Computed values

1. (10-11)-oriented Ag3BiTe3 surface [R-3, No. 148], terminated by Te over Ag: r2SCAN+rVV10 surface energy γ 0.4 J/m²